First-principles data

At the r2SCAN+rVV10 level, PaCuRbTe4 (P21/m) shows a Bader partial charge averaged over Rb sites of 0.79 e, a Bader partial charge averaged over Cu sites of 0.13 e, a Bader partial charge averaged over Pa sites of 1.86 e and a Bader partial charge averaged over Te sites of -0.69 e.